{"formula": "BeZn₂CdSe₄", "sg": "P4̄2m", "xc": "PET-OMAD-S+D3(BJ) (machine-learned potential)", "unit cell volume (Z = 1) [Å³]": 171.9}
{"formula": "LaRu₂Cu₂C", "sg": "P4/mmm", "xc": "DFT (PBEsol)", "unit cell volume [Å³]": 89.42, "number of formula units Z": 1}
{"formula": "simple cubic antimony", "xc": "r2SCAN meta-GGA", "unit cell volume (1 atom) [Å³]": 29.42}
{"formula": "TaW₂N₃", "sg": "P6̄m2", "xc": "DFT-LDA", "unit cell volume (6 atoms) [Å³]": 60.09}
{"formula": "BaRhSbO6", "sg": "P312", "xc": "r2SCAN meta-GGA", "unit cell volume [Å³]": 138.8, "number of formula units Z": 1, "volume per atom [Å³]": 15.42}
{"formula": "rock-salt KCl", "sg": "Fm-3m", "xc": "PET-OMAD-S (machine-learned potential)", "unit cell volume (8 atoms) [Å³]": 243.2, "volume per atom [Å³]": 30.40}
{"formula": "SnSiO₄", "sg": "C2", "xc": "DFT (PBE)", "unit cell volume (24 atoms) [Å³]": 441.9}
{"formula": "V₂FeIr₃", "sg": "Cmmm", "xc": "r2SCAN meta-GGA", "remark": "doubtful", "unit cell volume [Å³]": 162.1, "number of formula units Z": 2}
{"formula": "ZrPdP", "sg": "Pnma", "xc": "r2SCAN meta-GGA", "unit cell volume [Å³]": 191.0, "number of formula units Z": 4}
{"formula": "HgPbSSe", "sg": "P63mc", "xc": "HSE06 hybrid DFT", "unit cell volume [Å³]": 258.8, "number of atoms in the cell": 8, "volume per atom [Å³]": 32.35}
{"formula": "Ba₄Ti₂PtO₁₀", "sg": "Cmce", "xc": "PET-MAD-S 1.6 (machine-learned potential)", "unit cell volume [Å³]": 1018, "number of atoms in the cell": 68}
{"formula": "LiNiSe2", "sg": "P-3m1", "xc": "r2SCAN+rVV10", "unit cell volume [Å³]": 67.80, "number of formula units Z": 1}
{"formula": "SrCuZn2Ga", "sg": "Imm2", "xc": "r2SCAN+SOC", "unit cell volume [Å³]": 194.1, "number of atoms in the cell": 10}
{"formula": "Lu₂RhPd", "sg": "Fm3̄m", "xc": "r2SCAN meta-GGA", "unit cell volume [Å³]": 307.4, "number of formula units Z": 4}
{"formula": "CaRh₃GaGe", "sg": "P6̄m2", "xc": "SevenNet-0 (machine-learned potential)", "unit cell volume [Å³]": 105.9, "number of formula units Z": 1, "volume per atom [Å³]": 17.66}
{"formula": "InPF₆", "sg": "R3̄m", "xc": "r2SCAN meta-GGA", "unit cell volume (hexagonal axes) [Å³]": 354.2, "number of atoms in the cell": 24}
{"formula": "Ga₂PAs", "sg": "P3m1", "xc": "GFN1-xTB (tight binding)", "unit cell volume [Å³]": 278.5, "number of formula units Z": 3}
{"formula": "ziesite (copper pyrovanadate)", "xc": "r2SCAN+U", "unit cell volume [Å³]": 587.4, "number of formula units Z": 4}
{"formula": "Ti₃Ru₃Ir₂RhAl₃", "sg": "Imm2", "xc": "PET-OMat-S (machine-learned potential)", "unit cell volume (Z = 2) [Å³]": 339.4}
{"formula": "Zr₂CuSi₄", "sg": "Cmcm", "xc": "r2SCAN meta-GGA", "unit cell volume (Z = 4) [Å³]": 448.0, "volume per atom [Å³]": 16.00}
{"formula": "Sb₂Te₅", "sg": "C2/m", "xc": "rev-vdW-DF2", "remark": "doubtful", "unit cell volume (14 atoms) [Å³]": 493.9}
{"formula": "YScPtAg", "sg": "P4mm", "xc": "r2SCAN meta-GGA", "unit cell volume [Å³]": 82.32, "number of atoms in the cell": 4}
{"formula": "SnSiC₂", "sg": "P4̄m2", "xc": "r2SCAN+SOC", "unit cell volume [Å³]": 51.94, "number of formula units Z": 1}
{"formula": "Ga₃BAs₄", "sg": "P3m1", "xc": "GFN1-xTB (tight binding)", "unit cell volume [Å³]": 169.6, "number of atoms in the cell": 8, "volume per atom [Å³]": 21.20}